First-principles data

1. triclinic Ba$_{24}$RuMo$_{7}$O$_{48}$ (space group P-1): DFT-r2SCAN unit cell volume 1291 Å³, number of formula units Z 1, volume per atom 16.14 Å³
2. open-framework silicon (Si24): SCC-DFTB (tight binding) unit cell volume 527.7 Å³, number of atoms in the cell 24